Computed values

crystal & space group & case & method & avg. distance from Ni to its 4 NNs [Å] & avg. distance from Cu to its 4 NNs [Å] \\
\hline
U2CuNiP4 & P21/m & 2 + 2 superlattice & PBEsol & 2.324 & 2.361 \\